DFT results

formula	symmetry	system	experimental value	method	remark	computed band gap [eV]
BeZnPo2	I-42d	-	-	HSE06+D3	-	1.6
CuAlF5	Immm	-	-	optB88-vdW	-	0.0
BaMnRhP2	I-4m2	-	-	PBEsol	-	0.0
CsCuSbSe3	P21/m	-	-	r2SCAN+rVV10	-	0.0
Be2FeF6	C2/c	-	-	HSE06	-	4.2
BaZrS4	C2/c	-	-	HSE06	-	2.7
Y3BiS6	P2_1/m	-	-	HSE06	-	2.0
InTiSe2	P-6m2	-	-	HSE06	-	0.0
Ta5VCr2	I4/mmm	+4.5% biaxial strain in the (110) plane	-	HSE06	-	0.0
Sn3Ge12Pb	P3m1	-0.5% uniaxial strain along [11-20]	-	optPBE-vdW	-	0.0
MgGeSb2	I-42d	-	-	HSE06	-	0.9
MgZrTeO6	P312	-	-	rSCAN	-	3.1
Rb3K3CdBr8	R-3m	-	-	HSE06	-	4.6
CsRbPdBr4	Pmmm	-	-	HSE06	-	2.7
Mg3ZnO4	Pmmm	-	-	DD-r2SCANH	-	6.4
Ba3Y2MoO9	P-3m1	-	-	HSE06	-	3.2
melilite-type Na2LiBe2F7	-	-	-	HSE06	-	9.4
CuSeO3 (copper(II) selenite)	P2_1/c	-	CuSeO3 (phase not stated): band gap 3.9 eV	HSE06	-	3.6
ordered AlP0.25As0.25Sb0.5	R3m	+3.6% shear strain between [1-100] and [11-20]	-	HSE06	-	0.9
WAl4	I4/m	-	-	HSE12s	-	0.0
NaIrTe2	R3m	-	-	LDA (VWN)	-	0.4
SrSn3Te4	P4/mmm	-	-	HSE06	-	0.5
Fe3CoNi4	C2/m	on the lattice of Fe3CoPd4	-	r²SCAN	-	0.0
Cs3GaPu2Br9	P-3m1	-	-	HSE06	-	0.0
MgBe2P2	P-3m1	-	-	DD-r2SCANH	-	1.6
Ge(Se0.375S0.625)2	Fdd2	random substitutional alloy	-	HSE06	-	3.0
VO2 (vanadium dioxide)	C2/m	-	VO2 (P21/c): optical gap 0.6 eV (threshold of d-d transitions, optical absorption)	GW (G₀W₀@HSE06)	-	2.1
FeAlGe	P4/nmm	+2.25% shear strain between [110] and [001]	-	HSE06	-	0.0
Sr2Bi2O7	Imma	-	-	G0W0 with spin-orbit coupling	-	1.9
Fe7Ga3	C2/m	-	-	r²SCAN	-	0.0
Bi2GeSe4	R3m	-	-	HSE06	-	0.5
Rb3Nd2YO6	C2/m	-	-	HSE06	4f levels left out	4.9